Calculated properties

tetragonal LaMo2Si2C (P4/mmm)
functional: GGA-PBEsol
unit-cell volume (Z = 1): 96.04 Å³

TiMoAl6 (P4/mmm)
functional: PET-MAD-S 1.6 (machine-learned potential)
unit-cell volume: 121.1 Å³
number of atoms in the cell: 8
volume per atom: 15.13 Å³